Computed values

[r2SCAN+rVV10] Ba2H3IO6 (P31m): cell volume V (Z = 1) = 163.0 Å³, volume per atom = 13.58 Å³
[SCC-DFTB (tight binding)] silicon (Ia-3): unit cell volume (16 atoms) = 296.3 Å³
[r2SCAN+rVV10] LiLa2ReO6 (P21/c): unit cell volume = 245.8 Å³, number of atoms in the cell = 20, volume per atom = 12.29 Å³
[PBEsol] O12V2W3 (Pbcn): conventional cell volume (Z = 4) = 1132 Å³, volume per atom = 16.64 Å³
[r2SCAN] BaGe2S4 (C2/m): unit-cell volume (Z = 2) = 444.2 Å³, volume per atom = 31.73 Å³
[r2SCAN] Ca2Se3Sn (P-3m1): volume of the unit cell (6 atoms) = 161.0 Å³
[WC] dimolybdenum carbide (Pbcn): unit cell volume = 147.9 Å³, number of atoms in the cell = 12
[PBEsol] B12CSi (R3m): unit cell volume (hexagonal axes, 42 atoms) = 333.4 Å³
[SevenNet-l3i5+D3(BJ) (machine-learned potential)] C13H10N4O5 (C2): conventional cell volume = 613.5 Å³, number of formula units Z = 2
[WC] ordered SnS0.5Se0.5 (P3m1): unit cell volume (4 atoms) = 107.0 Å³
[rVV10] Cl2GaI2Y (P-1): unit cell volume (12 atoms) = 421.9 Å³, volume per atom = 35.16 Å³
[r2SCAN] NNaZn (P4/nmm): volume of the conventional unit cell = 75.24 Å³, number of atoms in the cell = 6
[PBE] ordered GaAs0.4Sb0.6 (R3m): unit-cell volume (hexagonal axes) = 824.9 Å³, number of atoms in the cell = 30
[PET-MAD-S 1.6 (machine-learned potential)] Cu3Sn (P6_3/mmc): unit cell volume = 112.5 Å³, number of atoms in the cell = 8, volume per atom = 14.07 Å³
[PET-OMat-S (machine-learned potential)] C6Nb2Ta5W (Pm): unit cell volume (14 atoms) = 173.0 Å³
[PBEsol] N2O2WZr (C2/m): unit cell volume = 333.0 Å³, number of atoms in the cell = 24
[LDA] Cs4HClBr2 (P2/m): unit cell volume = 310.7 Å³, number of atoms in the cell = 8
[MACE-MPA-0 (machine-learned potential)] GeO4Si (I-4): unit cell volume = 195.3 Å³, number of formula units Z = 2
[LDA] zircon-type yttrium phosphate: cell volume = 276.1 Å³, number of formula units Z = 4
[PBEsol] BLa3Pb (Pm-3m): conventional cell volume = 145.1 Å³, number of formula units Z = 1
[r2SCAN+U] AgAsNiO5 (P-1): unit cell volume (16 atoms) = 192.2 Å³
[PBEsol] CuO2Ti (R-3m): conventional cell volume (hexagonal axes) = 131.4 Å³, number of formula units Z = 3, volume per atom = 10.95 Å³
[r2SCAN] Cs3I4La3Si2 (Cc): volume of the conventional unit cell = 2184 Å³, number of formula units Z = 4
[BEEF-vdW] Ta3Cr5 (P4/mmm): cell volume V (8 atoms) = 112.9 Å³
[HSE06] CCoCuY2 (P4/mmm): volume of the conventional unit cell (Z = 1) = 86.98 Å³
[PET-OMAD-S (machine-learned potential)] HgAlInSe4 (C2): unit cell volume (14 atoms) = 379.0 Å³
[r2SCAN] BiBr5IInRb2 (P1): unit-cell volume (Z = 1) = 414.9 Å³, volume per atom = 41.49 Å³
[PET-MAD-S 1.6 (machine-learned potential)] C2Ge2NbSi3 (P3m1): unit cell volume = 129.3 Å³, number of atoms in the cell = 8
[r2SCAN] Bi2OF4 (Cmcm): unit cell volume (Z = 4) = 414.7 Å³
[PET-OMat-S (machine-learned potential)] GaIn5Sb6 (C2/m): unit cell volume = 677.9 Å³, number of atoms in the cell = 24
[rev-vdW-DF2] niobium monotelluride (P-3m1): volume of the conventional unit cell (Z = 6) = 280.9 Å³
[PBEsol] PbSnSe2 (P4/nmm): conventional cell volume = 224.3 Å³, number of atoms in the cell = 8